Computed values

When InB4PAs4 (space group I-4) is calculated with r2SCAN+rVV10, the hole conductivity effective mass (directional harmonic mean) is 0.263 mₑ.